Calculated properties

[r2SCAN+rVV10] Ag2HfCl6 (space group P-31m), sheet, 1 layer: calculated band gap = 2.99 eV
[r2SCAN] La2Ni5Pt5 (space group Pmmm, orthorhombic): sizes of spin moments (with spin-orbit coupling, Ni) = 0.66 μB, sizes of spin moments (with spin-orbit coupling, Pt) = 0.13 μB, net spin moment (with spin-orbit coupling) = 3.36 μB per formula unit
[r2SCAN] RbSiO (space group I4/mmm, tetragonal): density of states within about 0.2 eV of the Fermi level = 0.196 states/eV per atom
[r2SCAN] PrAuIn (space group P-62m, hexagonal): mean Bader charge (Pr) = 1.54 e, mean Bader charge (Au) = -1.50 e, mean Bader charge (In) = -0.04 e
[r2SCAN] TaRhSi (space group P21/m, monoclinic): reflectance (450 nm) = 52 %, reflectance (550 nm) = 56 %, reflectance (633 nm) = 56 %, reflectance (650 nm) = 56 %
[PBEsol] Ni2CuGa (space group I4/mmm): elastic constant C13 = 173.0 GPa, elastic constant C33 = 232.2 GPa, elastic constant C44 = 122.3 GPa, Poisson's ratio (Hill average) = 0.325, longitudinal speed of sound in a polycrystal = 5.637 km/s, transverse speed of sound in a polycrystal = 2.871 km/s
[r2SCAN] Cu2RhSe4 (space group P2/m, monoclinic): shear modulus = 26.1 GPa, Young's modulus = 70.4 GPa, Poisson ratio = 0.35, density = 6.77 g/cm³, hydrostatic bulk modulus = 66.9 GPa, universal anisotropy index = 2.8
[LDA] chalcopyrite magnesium germanium diphosphide: energy of formation = -0.30 eV per atom